Calculated properties

According to HSE06, orthorhombic silver aluminate (ε_[010] = +1%, uniaxial) has an E_onset (α = 10 μm⁻¹) of 4.990 eV, a R(589 nm) of 9.353 %, a refractive index at 589 nm of 1.881, an extinction coefficient at 589 nm of 0.000, a refractive index at 193 nm of 2.103 and an extinction coefficient at 193 nm of 0.490. At the PBEsol level, lithium arsenate (Li₃AsO₄) (space group No. 218) ((001) biaxial strain, ε = -1.5%) shows an E_onset (α = 10 μm⁻¹) of 4.784 eV, a R(589 nm) of 9.052 %, a refractive index at 589 nm of 1.861, an extinction coefficient at 589 nm of 0.000, a refractive index at 193 nm of 1.997 and an extinction coefficient at 193 nm of 0.798. According to PBEsol, Cd5 Hg1 S1 Se5 (space group No. 156) has an E_onset (α = 10 μm⁻¹) of 2.167 eV, a R(589 nm) of 24.76 %, a refractive index at 589 nm of 2.902, an extinction coefficient at 589 nm of 0.449, a refractive index at 193 nm of 1.862 and an extinction coefficient at 193 nm of 2.063. According to PBEsol, RbK2OCl (space group P4/mbm) has an E_onset (α = 10 μm⁻¹) of 3.860 eV, a R(589 nm) of 7.968 %, a refractive index at 589 nm of 1.771, an extinction coefficient at 589 nm of 0.136, a refractive index at 193 nm of 1.763 and an extinction coefficient at 193 nm of 0.413.